Simulation summary

Calculations on FeCo₅ in No. 65 with DFT (r2SCAN) yield a unit cell volume of 131.9 Å³, a number of formula units Z of 2 and a volume per atom of 10.99 Å³.
With DFT (r2SCAN), we obtain for CuAl₂O₄ in No. 2 a unit cell volume of 67.55 Å³ and a number of formula units Z of 1.